Simulation summary

LiBa2Al(CN2)4 (P212121, orthorhombic) by r2SCAN → Al quadrupolar coupling constant CQ (absolute value) 2.81 MHz, highest pure quadrupole resonance frequency of aluminum 0.768 MHz
CaBi2Te4 (R-3m, rhombohedral) by r²SCAN+rVV10 → Bi quadrupolar coupling constant CQ (absolute value) 39.0 MHz, highest pure quadrupole resonance frequency of bismuth 6.51 MHz
Sr2Cu2ZnO2S2 (I4/mmm, tetragonal) by r2SCAN → S quadrupolar coupling constant CQ (absolute value) 0.756 MHz, highest pure quadrupole resonance frequency of sulfur 0.378 MHz
Nb2Co2Pt (P4/mbm) by r2SCAN → Co quadrupolar coupling constant CQ (absolute value) 79.1 MHz, highest pure quadrupole resonance frequency of cobalt 16.9 MHz
K2NaBiCl6 (P21/c, monoclinic) by r²SCAN+rVV10 → Na quadrupolar coupling constant CQ (absolute value) 0.475 MHz, highest pure quadrupole resonance frequency of sodium 0.264 MHz, Vzz(Bi) -2.50 ×10²¹ V/m², EFG asymmetry (Bi) 0.62, Bi quadrupolar coupling constant CQ (absolute value) 25.5 MHz, highest pure quadrupole resonance frequency of bismuth 4.12 MHz
Rb2ZrBr4F2 (C2/m, monoclinic) by r²SCAN+rVV10 → Zr quadrupolar coupling constant CQ (absolute value) 78.8 MHz, highest pure quadrupole resonance frequency of zirconium 23.7 MHz, Vzz(F) 1.07 ×10²¹ V/m², EFG asymmetry (F) 0.71
KNaSnBr6 (P-31c) by r²SCAN+rVV10 → Na quadrupolar coupling constant CQ (absolute value) 0.634 MHz, highest pure quadrupole resonance frequency of sodium 0.317 MHz, Vzz(Sn) -0.34 ×10²¹ V/m², EFG asymmetry (Sn) 0.00, Vzz(Br) 38.6 ×10²¹ V/m², EFG asymmetry (Br) 0.17
Au2HfGa (I4/mmm) by r2SCAN → Ga quadrupolar coupling constant CQ (absolute value) 36.9 MHz, highest pure quadrupole resonance frequency of gallium 18.4 MHz
BiAlO3 (Pcca, orthorhombic) by r2SCAN → Al quadrupolar coupling constant CQ (absolute value) 4.93 MHz, highest pure quadrupole resonance frequency of aluminum 1.47 MHz
KMgFe2Cl8 (C2/m, monoclinic) by r²SCAN+U+rVV10 → Mg quadrupolar coupling constant CQ (absolute value) 2.07 MHz, highest pure quadrupole resonance frequency of magnesium 0.621 MHz, Vzz(Fe) -7.36 ×10²¹ V/m², EFG asymmetry (Fe) 0.40
La2MgRu (Cmcm, orthorhombic) by r²SCAN+rVV10 → Mg quadrupolar coupling constant CQ (absolute value) 8.39 MHz, highest pure quadrupole resonance frequency of magnesium 2.50 MHz, Vzz(Ru) -12.3 ×10²¹ V/m², EFG asymmetry (Ru) 0.01, Ru quadrupolar coupling constant CQ (absolute value) 136 MHz, highest pure quadrupole resonance frequency of ruthenium 40.9 MHz
SrCoAl4 (Pmma) by r2SCAN → Co quadrupolar coupling constant CQ (absolute value) 12.0 MHz, highest pure quadrupole resonance frequency of cobalt 2.41 MHz
CuInZrTe2Se (Cmcm) by r²SCAN+rVV10 → In quadrupolar coupling constant CQ (absolute value) 33.6 MHz, highest pure quadrupole resonance frequency of indium 5.52 MHz, Vzz(Zr) -3.16 ×10²¹ V/m², EFG asymmetry (Zr) 0.04, Zr quadrupolar coupling constant CQ (absolute value) 13.5 MHz, highest pure quadrupole resonance frequency of zirconium 4.04 MHz
Hf2Ta2AlC3 (P63/mmc, hexagonal) by r2SCAN → Ta quadrupolar coupling constant CQ (absolute value) 654 MHz, highest pure quadrupole resonance frequency of tantalum 140 MHz, Vzz(Al) -4.20 ×10²¹ V/m², EFG asymmetry (Al) 0.00, Al quadrupolar coupling constant CQ (absolute value) 14.9 MHz, highest pure quadrupole resonance frequency of aluminum 4.46 MHz
C15H15FN2OS (Cc) by r²SCAN+rVV10 → S quadrupolar coupling constant CQ (absolute value) 29.1 MHz, highest pure quadrupole resonance frequency of sulfur 16.1 MHz, Vzz(F) 27.1 ×10²¹ V/m², EFG asymmetry (F) 0.11
La3GeN (P4/mbm, tetragonal) by r²SCAN+rVV10 → N quadrupolar coupling constant CQ (absolute value) 0.437 MHz, highest pure quadrupole resonance frequency of nitrogen 0.328 MHz
Sr2Pd2Ag (C2/c) by r2SCAN → Pd quadrupolar coupling constant CQ (absolute value) 188 MHz, highest pure quadrupole resonance frequency of palladium 51.5 MHz, Vzz(Ag) -8.91 ×10²¹ V/m², EFG asymmetry (Ag) 0.18
TiTaFe2Ir2Al2 (P-4m2) by r2SCAN → Ta quadrupolar coupling constant CQ (absolute value) 57.7 MHz, highest pure quadrupole resonance frequency of tantalum 12.2 MHz, Vzz(Fe) 1.23 ×10²¹ V/m², EFG asymmetry (Fe) 0.25
VCoRhGe (I-4m2, tetragonal) by r2SCAN → Ge quadrupolar coupling constant CQ (absolute value) 22.5 MHz, highest pure quadrupole resonance frequency of germanium 3.76 MHz
LiBBr4 (P-42c, tetragonal) by r²SCAN+rVV10 → B quadrupolar coupling constant CQ (absolute value) 0.017 MHz, highest pure quadrupole resonance frequency of boron 0.009 MHz, Vzz(Br) 47.2 ×10²¹ V/m², EFG asymmetry (Br) 0.15, Br quadrupolar coupling constant CQ (absolute value) 352 MHz, highest pure quadrupole resonance frequency of bromine 177 MHz
K2NaInP2 (Ibam) by r²SCAN+rVV10 → Na quadrupolar coupling constant CQ (absolute value) 2.12 MHz, highest pure quadrupole resonance frequency of sodium 1.07 MHz, Vzz(In) 0.80 ×10²¹ V/m², EFG asymmetry (In) 0.58, In quadrupolar coupling constant CQ (absolute value) 14.8 MHz, highest pure quadrupole resonance frequency of indium 2.41 MHz
MnSn2O2Br2 (C2/m, monoclinic) by r²SCAN+U+rVV10 → Br quadrupolar coupling constant CQ (absolute value) 43.9 MHz, highest pure quadrupole resonance frequency of bromine 22.0 MHz
BaSrCeCrO6 (P1, triclinic) by r²SCAN+U → Sr quadrupolar coupling constant CQ (absolute value) 15.0 MHz, highest pure quadrupole resonance frequency of strontium 2.48 MHz, Vzz(Cr) -8.09 ×10²¹ V/m², EFG asymmetry (Cr) 0.10, Cr quadrupolar coupling constant CQ (absolute value) 29.3 MHz, highest pure quadrupole resonance frequency of chromium 14.7 MHz
Co5Zn2GaB2 (P4/mbm, tetragonal) by r2SCAN → Ga quadrupolar coupling constant CQ (absolute value) 9.33 MHz, highest pure quadrupole resonance frequency of gallium 4.66 MHz, Vzz(B) 0.43 ×10²¹ V/m², EFG asymmetry (B) 0.50, B quadrupolar coupling constant CQ (absolute value) 0.423 MHz, highest pure quadrupole resonance frequency of boron 0.220 MHz